{"compound": "CaNi₂O₄", "space_group": "I4₁/amd, no. 141", "method": "r2SCAN+U", "avg. spin mag. moment per Ni (own + induced) [μ_B]": 1}
{"compound": "Zr₂Mn₂Sn", "space_group": "Cmmm, no. 65", "method": "DFT (r2SCAN)", "remark": "With all its spins parallel, the crystal lies 32 meV per spin above this order in r2SCAN, which is far more than in the model. So its spins don't follow the model, and none of these values can be relied on", "avg. spin mag. moment per Mn (own + induced) [μ_B]": 3.3}
{"compound": "In₄CrCl₆", "space_group": "P4/mnc, no. 128", "method": "r2SCAN+U+rVV10", "avg. spin mag. moment per Cr (own + induced) [μ_B]": 4}
{"compound": "MoCo₂Zn", "space_group": "P4/mmm, no. 123", "method": "DFT (r2SCAN)", "remark": "With all its spins parallel, the crystal lies 55 meV per spin above this order in r2SCAN, which is far less than in the model. So its spins don't follow the model, and none of these values can be relied on", "avg. spin mag. moment per Co (own + induced) [μ_B]": 1.42}
{"compound": "GdCrCl₆", "space_group": "C2, no. 5", "method": "r2SCAN+U+rVV10", "avg. spin mag. moment per Gd (own + induced) [μ_B]": 7, "avg. spin mag. moment per Cr (own + induced) [μ_B]": 3}
{"compound": "CaLaCrSnO₆", "space_group": "Pc, no. 7", "method": "r2SCAN+U", "avg. spin mag. moment per Cr (own + induced) [μ_B]": 3}
{"compound": "NiSn(BO₃)₂", "space_group": "R3̄, no. 148", "method": "r2SCAN+U", "avg. spin mag. moment per Ni (own + induced) [μ_B]": 2}
{"compound": "TlVCl₃", "space_group": "P6₃/mmc, no. 194", "method": "r2SCAN+U+rVV10", "avg. spin mag. moment per V (own + induced) [μ_B]": 3}